crystal & space group & method & remark & result \\
\hline
α-nitrogen & Pa-3 & r2SCAN+D3(BJ) & - & unit cell volume (8 atoms) 171.4 Å³; volume per atom 21.43 Å³ \\
R8 tin & - & r2SCAN & - & unit cell volume (hexagonal axes, 24 atoms) 755.2 Å³ \\
AuAg3 & Pmmn & EAM (force field) & - & unit cell volume (Z = 2) 135.3 Å³ \\
CaFe2O4-type BaHo$_2$O$_4$ & - & r2SCAN & - & unit cell volume (28 atoms) 428.7 Å³ \\
cubic LiAg$_3$ & Pm-3m & r2SCAN & - & unit cell volume 66.12 Å³; number of atoms in the cell 4 \\
BaCaRuAlO6 & F-43m & r2SCAN & not the ground state & unit cell volume 465.1 Å³; number of formula units Z 4 \\
Zn2SnO4 & Pbam & rigid-ion Morse (force field) & - & unit cell volume (14 atoms) 159.0 Å³ \\
Hf10Ta6C15 & Im-3m & PBEsol & - & unit cell volume (62 atoms) 745.9 Å³ \\